First-principles data

H2MnO7P2 (space group C2/c, #15) by r²SCAN+U => constant-volume heat capacity (Cv, 50 K) 29 J/(mol K), constant-volume heat capacity (Cv, 100 K) 73 J/(mol K), constant-volume heat capacity (Cv, 200 K) 131 J/(mol K), constant-volume heat capacity (Cv, 298 K) 169 J/(mol K), constant-volume heat capacity (Cv, 600 K) 235 J/(mol K), constant-volume heat capacity (Cv, 1000 K) 266 J/(mol K)
Ba2HfSe6Ti (space group R-3m, #166) by r²SCAN+rVV10 => formation energy relative to the convex hull 60 meV per atom, crystal binding energy relative to isolated atoms 5.02 eV atom⁻¹, DOS at E_F 0.04 per eV per atom, Sommerfeld parameter γ from the bare DOS at E_F 0.9 mJ/(mol K²), crystal density 5.99 g/cm³, heat of formation with spin-orbit effects included -1.796 eV atom⁻¹
ZnZr3 (space group Pmma, #51) by DFT-r2SCAN => formation energy relative to the convex hull 59 meV per atom, crystal binding energy relative to isolated atoms 4.74 eV atom⁻¹, DOS at E_F 0.73 per eV per atom, Sommerfeld parameter γ from the bare DOS at E_F 6.84 mJ/(mol K²), crystal density 6.76 g/cm³
SeTe3TiV (space group P3m1, #156) by PBEsol+DMFT => electronic specific-heat coefficient γ 24.366 mJ/(mol K²)
B6GdH24K3 (space group P21/c, #14) by DFT-r2SCAN => constant-volume heat capacity (Cv, 50 K) 99 J/(mol K), constant-volume heat capacity (Cv, 100 K) 197 J/(mol K), constant-volume heat capacity (Cv, 200 K) 306 J/(mol K), constant-volume heat capacity (Cv, 298 K) 374 J/(mol K), constant-volume heat capacity (Cv, 600 K) 537 J/(mol K), constant-volume heat capacity (Cv, 1000 K) 670 J/(mol K)
As4GeSe8 (space group F-43m, #216) by r²SCAN+rVV10 => constant-volume heat capacity (Cv, 50 K) 134 J/(mol K), constant-volume heat capacity (Cv, 100 K) 237 J/(mol K), constant-volume heat capacity (Cv, 200 K) 296 J/(mol K), constant-volume heat capacity (Cv, 298 K) 311 J/(mol K), constant-volume heat capacity (Cv, 600 K) 321 J/(mol K), constant-volume heat capacity (Cv, 1000 K) 322 J/(mol K)
SrSn2O5 (space group Pbam) by PET-MAD, harmonic, on a structure that the potential relaxed and DFT didn't => upper edge divided by lower edge of the lowest-frequency gap in the phonon spectrum computed with a machine-learning force field (1 without a gap) 1, zero-point vibrational energy (ZPVE) from a machine-learning interatomic potential 63.7 meV per atom, S_vib (298 K, MLIP) 164.0 J/(mol K)
Bi4Pt (space group C2/c, #15) by r²SCAN+rVV10 => formation energy relative to the convex hull 81 meV per atom, crystal binding energy relative to isolated atoms 3.35 eV atom⁻¹, DOS at E_F 0.35 per eV per atom, Sommerfeld parameter γ from the bare DOS at E_F 4.15 mJ/(mol K²), crystal density 11.2 g/cm³, heat of formation with spin-orbit effects included -0.047 eV atom⁻¹
MoIr2 (space group Cmcm) by DFT-r2SCAN => formation energy relative to the convex hull 12 meV per atom, crystal binding energy relative to isolated atoms 6.98 eV atom⁻¹, DOS at E_F 0.65 per eV per atom, Sommerfeld parameter γ from the bare DOS at E_F 4.62 mJ/(mol K²), crystal density 18.33 g/cm³, heat of formation with spin-orbit effects included -0.348 eV atom⁻¹
FeHfZn2 (space group Cmcm, #63) by DFT-r2SCAN => formation energy relative to the convex hull 177 meV per atom, crystal binding energy relative to isolated atoms 3.55 eV atom⁻¹, DOS at E_F 0.60 per eV per atom, Sommerfeld parameter γ from the bare DOS at E_F 5.64 mJ/(mol K²), crystal density 9.87 g/cm³, heat of formation with spin-orbit effects included -0.053 eV atom⁻¹
NbScW4 (space group F-43m, #216), in the unit cell of ScZrW4 by PBEsol+DMFT => electronic specific-heat coefficient γ 5.244 mJ/(mol K²)
Ni3Ge (space group Pmmn) by DFT-r2SCAN => formation energy relative to the convex hull 38 meV per atom, crystal binding energy relative to isolated atoms 4.67 eV atom⁻¹, DOS at E_F 0.57 per eV per atom, Sommerfeld parameter γ from the bare DOS at E_F 5.32 mJ/(mol K²), crystal density 9.37 g/cm³
C3MnY3 (space group Cmcm, #63) by DFT-r2SCAN => formation energy relative to the convex hull 22 meV per atom, crystal binding energy relative to isolated atoms 5.90 eV atom⁻¹, DOS at E_F 0.36 per eV per atom, Sommerfeld parameter γ from the bare DOS at E_F 6.02 mJ/(mol K²), crystal density 5.32 g/cm³
Sr3Ca12Zn (space group P4/mmm) by DFT-r2SCAN => formation energy relative to the convex hull 64 meV per atom, crystal binding energy relative to isolated atoms 1.96 eV atom⁻¹, DOS at E_F 1.20 per eV per atom, Sommerfeld parameter γ from the bare DOS at E_F 45.1 mJ/(mol K²), crystal density 1.97 g/cm³
Fe3InSn2 (space group P6/mmm, #191) by DFT-r2SCAN => formation energy relative to the convex hull 50 meV per atom, crystal binding energy relative to isolated atoms 3.77 eV atom⁻¹, DOS at E_F 0.40 per eV per atom, Sommerfeld parameter γ from the bare DOS at E_F 5.64 mJ/(mol K²), crystal density 7.94 g/cm³, heat of formation with spin-orbit effects included 0.050 eV atom⁻¹
Sc6C3P (space group P21/m) by DFT-r2SCAN => formation energy relative to the convex hull 64 meV per atom, crystal binding energy relative to isolated atoms 5.83 eV atom⁻¹, DOS at E_F 0.40 per eV per atom, Sommerfeld parameter γ from the bare DOS at E_F 9.5 mJ/(mol K²), crystal density 3.58 g/cm³
Br5Rb6 (space group C2/m, #12) by r²SCAN+rVV10 => formation energy relative to the convex hull 33 meV per atom, crystal binding energy relative to isolated atoms 2.90 eV atom⁻¹, DOS at E_F 0.04 per eV per atom, Sommerfeld parameter γ from the bare DOS at E_F 1.0 mJ/(mol K²), crystal density 3.12 g/cm³
S3Se3VW2 (space group Cm, #8) by PBEsol+DMFT => electronic specific-heat coefficient γ 12.861 mJ/(mol K²)
AlPd2Pt (space group C2/m, #12) by PBEsol+DMFT => electronic specific-heat coefficient γ 6.464 mJ/(mol K²)
Cu2MgSi2Th (space group P-3m1, #164) by DFT-r2SCAN => formation energy relative to the convex hull 18 meV per atom, crystal binding energy relative to isolated atoms 4.62 eV atom⁻¹, DOS at E_F 0.19 per eV per atom, Sommerfeld parameter γ from the bare DOS at E_F 2.70 mJ/(mol K²), crystal density 7.03 g/cm³, heat of formation with spin-orbit effects included -0.493 eV atom⁻¹
Co2PSiY (space group I4mm, #107) by PBEsol+DMFT => electronic specific-heat coefficient γ 16.520 mJ/(mol K²)
Au4CaLa (space group I-4m2, #119) by DFT-r2SCAN => formation energy relative to the convex hull 58 meV per atom, crystal binding energy relative to isolated atoms 4.05 eV atom⁻¹, DOS at E_F 0.41 per eV per atom, Sommerfeld parameter γ from the bare DOS at E_F 5.76 mJ/(mol K²), crystal density 10.87 g/cm³, heat of formation with spin-orbit effects included -0.773 eV atom⁻¹
AgGaPdPt (space group I4/mmm, #139) by PBEsol+DMFT => electronic specific-heat coefficient γ 2.764 mJ/(mol K²)
Ta5Ru6Ga (space group Immm) by DFT-r2SCAN => formation energy relative to the convex hull 74 meV per atom, crystal binding energy relative to isolated atoms 7.13 eV atom⁻¹, DOS at E_F 0.76 per eV per atom, Sommerfeld parameter γ from the bare DOS at E_F 21.5 mJ/(mol K²), crystal density 14.28 g/cm³, heat of formation with spin-orbit effects included -0.438 eV atom⁻¹
alpha-CaF2 by DFT-r2SCAN => linear CTE α_avg (300 K) 16.17 10⁻⁶/K, Grüneisen parameter at 300 K 1.654, heat capacity at 300 K under constant pressure 66.54 J/(mol K), entropy (298.15 K) 66.12 J/(mol K); vs measured: linear thermal expansion coefficient 18.9 10⁻⁶/K (Kodak Irtran 3), Grüneisen parameter 1.83, heat capacity 67.03 J/(mol K), standard entropy 68.87 J/(mol K)
CdZn3Se4 (space group Amm2) by r²SCAN+rVV10 => constant-volume heat capacity (Cv, 50 K) 71.2 J/(mol K), constant-volume heat capacity (Cv, 100 K) 136.8 J/(mol K), constant-volume heat capacity (Cv, 200 K) 179.2 J/(mol K), constant-volume heat capacity (Cv, 298 K) 189.6 J/(mol K), constant-volume heat capacity (Cv, 600 K) 196.8 J/(mol K), constant-volume heat capacity (Cv, 1000 K) 198.4 J/(mol K)
GaNi2SiY (space group P4/nmm, #129) by DFT-r2SCAN => formation energy relative to the convex hull 0.0 meV per atom, crystal binding energy relative to isolated atoms 4.96 eV atom⁻¹, DOS at E_F 0.60 per eV per atom, Sommerfeld parameter γ from the bare DOS at E_F 7.15 mJ/(mol K²), crystal density 6.61 g/cm³
Co6GaTa (space group P4/mmm, #123) by PBEsol+DMFT => electronic specific-heat coefficient γ 66.848 mJ/(mol K²)
MgRh2Sc (space group Fm-3m, #225) by DFT-r2SCAN => formation energy relative to the convex hull 0.0 meV per atom, crystal binding energy relative to isolated atoms 4.99 eV atom⁻¹, DOS at E_F 0.41 per eV per atom, Sommerfeld parameter γ from the bare DOS at E_F 3.88 mJ/(mol K²), crystal density 7.32 g/cm³
SmNi4Si (space group Cmmm) by DFT-r2SCAN => formation energy relative to the convex hull 0.0 meV per atom, DOS at E_F 0.62 per eV per atom, Sommerfeld parameter γ from the bare DOS at E_F 8.70 mJ/(mol K²), crystal density 8.42 g/cm³
CoPd2 (space group C2/m, #12) by DFT-r2SCAN => formation energy relative to the convex hull 30 meV per atom, crystal binding energy relative to isolated atoms 4.30 eV atom⁻¹, DOS at E_F 0.71 per eV per atom, Sommerfeld parameter γ from the bare DOS at E_F 5.01 mJ/(mol K²), crystal density 10.86 g/cm³
CoGa8Gd2 (space group P4/mmm, #123) by DFT-r2SCAN => formation energy relative to the convex hull 23 meV per atom, crystal binding energy relative to isolated atoms 3.69 eV atom⁻¹, DOS at E_F 0.35 per eV per atom, Sommerfeld parameter γ from the bare DOS at E_F 9.0 mJ/(mol K²), crystal density 7.84 g/cm³